DFT results

Formula  Space group  Case  Functional  Result
BaPdGaSi₂  I4mm  -  HSE06 hybrid DFT  calculated bandgap energy 0.00 eV
Rb2NaUCl6  P21/c  -  r2SCAN+U  Vzz(Rb) -1.43 ×10²¹ V/m²; (Vxx − Vyy)/Vzz at the Rb site 0.37; Rb quadrupolar coupling constant CQ (absolute value) 4.62 MHz; highest zero-field quadrupole resonance frequency of the Rb nuclei 2.36 MHz; Vzz(Na) -0.129 ×10²¹ V/m²; (Vxx − Vyy)/Vzz at the Na site 0.68
Ba₂BePuS₅  Cmc2₁  -  r2SCAN+rVV10 shifted to the HSE06 gap  refractive index along the a axis at 589 nm 2.63; RI at 589 nm (along b) 2.61; c-axis refractive index at 589 nm 2.40
Mn₃Cr₂Si₃O₁₂ garnet  -  -  r2SCAN+U  O 2p orbital occupancy per atom 5.2; VBM-referenced center of mass of the occupied O 2p partial DOS -4.18 eV
LiAl₃As₂S₂  Pmc2₁  -  r2SCAN+rVV10  ρ_calc 2.94 g/cm3; decomposition energy (negative if stable) 27 meV per atom; cohesive energy Ec 4.15 eV atom⁻¹
C22H12S2  P21  -  r2SCAN+rVV10  average Bader volume of C 10.8 Å^3; average Bader volume of H 6.5 Å^3; average Bader volume of S 23.7 Å^3
AuInP₂  C2/m  -  r2SCAN meta-GGA  reflectance at 450 nm 46 %; reflectance at 550 nm 52 %; reflectance at 633 nm 55 %; reflectance at 650 nm 55 %
zircon-type terbium arsenate  -  -  the study of doping limits (r2SCAN, against HSE06's band edges)  n-type Fermi-level limit below EC 0.53 eV
Sr₂MnPdO₆  R3̄  -  r2SCAN+U  magnetisation μ0M 0.30 T
Pb2AsI  R3m  neutral Pb vacancy (6-fold site), 28-atom cell  DFT (PBEsol)  N(E) within ~0.4 eV of EF 0.308 states/eV per atom
2H-WTe2  P63/mmc  -  HSE06 hybrid DFT  calculated direct gap Eg^dir 1.44 eV
LaAu₂Hg₂  I4/mmm  -  HSE06 hybrid DFT  N(E) within ~0.2 eV of EF 0.414 states/eV per atom